First-principles data

With hybrid DFT (HSE06), we obtain for C₁₂H₉I₂N₃Pb (No. 9) a computed energy band gap of 2.38 eV.